Computed values

CoNiAl2 [Pmn21] by MACE-MPA-0 (machine-learned potential) -> unit-cell volume (8 atoms) 96.09 Å³
ScZrRu2 [I4/mmm, no. 139] by GGA-PBEsol -> cell volume V (8 atoms) 130.7 Å³, volume per atom 16.34 Å³
HgPbSSe [P3m1, no. 156] by rev-vdW-DF2 -> cell volume V (4 atoms) 131.0 Å³
Li2Pd2H3 [P4/mmm, no. 123] by r²SCAN -> cell volume 62.16 Å³, number of atoms in the cell 7
PdPtP [P-62m, no. 189] by GGA-PBE -> unit cell volume 136.4 Å³, number of atoms in the cell 9
ZrNbTi2Ge2 [I4mm, no. 107] by HISS -> unit cell volume (Z = 2) 202.6 Å³, volume per atom 16.88 Å³
BaHSI [P63mc, no. 186] by HSE -> volume of the conventional unit cell 273.7 Å³, number of atoms in the cell 8
HfTaCrMn2SiH3 [Cm] by r²SCAN -> unit-cell volume 187.7 Å³, number of formula units Z 2
BaPb2Te3 [P-3m1] by MACE-MPA-0 (machine-learned potential) -> unit-cell volume (Z = 1) 229.9 Å³, volume per atom 38.32 Å³
NbMoN2 [P-3m1] by PET-OMAD-S (machine-learned potential) -> unit cell volume 40.79 Å³, number of atoms in the cell 4
rock-salt GeSe [Fm-3m, no. 225] by PET-OMat-S (machine-learned potential) -> unit cell volume (8 atoms) 182.3 Å³, volume per atom 22.79 Å³
löllingite (FeAs2) by PET-MAD-S 1.6 (machine-learned potential) -> conventional cell volume (6 atoms) 89.89 Å³